- Te4Sb3AsCl4 (Cm), -3% biaxial strain in the (001) plane, other dimensions held: rVV10 lowest optical-branch frequency at the BZ center (negative for an imaginary mode) 37.60 1/cm
- BaCu2AsP (No. 107): PBEsol lowest optical-branch frequency at the BZ center (negative for an imaginary mode) 42.14 1/cm
- scandium tantalate (No. 15), -3.6% (001) biaxial strain: r2SCAN lowest optical-branch frequency at the BZ center (negative for an imaginary mode) 124.9 1/cm
- Ba2V3O9 (No. 4), (001) biaxial strain, ε∥ = +1%, ε⊥ = 0: r2SCAN lowest optical-branch frequency at the BZ center (negative for an imaginary mode) 47.22 1/cm
- rhombohedral graphite (C) (R-3m), +1% uniaxial strain along [11-20]: LDA lowest optical-branch frequency at the BZ center (negative for an imaginary mode) 881.6 1/cm
- Na2MgSiSe4 (No. 121): LDA+SOC lowest optical-branch frequency at the BZ center (negative for an imaginary mode) 77.92 1/cm
- AgHg2GaSe2S2 (Cm): r2SCAN lowest optical-branch frequency at the BZ center (negative for an imaginary mode) 18.59 1/cm
- Pd5SnSe2 (I4/mmm), +3% biaxial strain in the (001) plane: rVV10 lowest optical-branch frequency at the BZ center (negative for an imaginary mode) 63.09 1/cm
- aluminum nitride (No. 216), [001]–[110] shear strain: +1.2%: HSE06 lowest optical-branch frequency at the BZ center (negative for an imaginary mode) 660.2 1/cm
- Ti3VC2As2 (No. 156): PET-OMAD-S (machine-learned potential) lowest optical-branch frequency at the BZ center (negative for an imaginary mode) 125.5 1/cm
- Rb2SCl6 (Fm-3m): r2SCAN lowest optical-branch frequency at the BZ center (negative for an imaginary mode) 54.15 1/cm, average high-frequency dielectric constant 3.452, mean long-wavelength refractive index 1.858, birefringence n∥ − n⊥ relative to the optic axis 0.000
- SnGe5Si2 (No. 35), +1.5% (001) biaxial strain: GFN1-xTB (tight binding) lowest optical-branch frequency at the BZ center (negative for an imaginary mode) 52.90 1/cm
- ZrTeS4 (No. 10): optB88-vdW lowest optical-branch frequency at the BZ center (negative for an imaginary mode) 49.25 1/cm
- Ba2LaRuO6 (No. 2), (100) biaxial strain, ε∥ = +1%, ε⊥ = 0: PBEsol (remark: not the ground state) lowest optical-branch frequency at the BZ center (negative for an imaginary mode) 55.48 1/cm
- NaTl3Br4 (No. 65), +3% strain along [010], no Poisson relaxation: PBEsol lowest optical-branch frequency at the BZ center (negative for an imaginary mode) 21.99 1/cm, average high-frequency dielectric constant 4.636, mean long-wavelength refractive index 2.153
- NaCsTe (F-43m): PBEsol lowest optical-branch frequency at the BZ center (negative for an imaginary mode) 77.87 1/cm, average high-frequency dielectric constant 4.119, mean long-wavelength refractive index 2.030, birefringence n∥ − n⊥ relative to the optic axis 0.000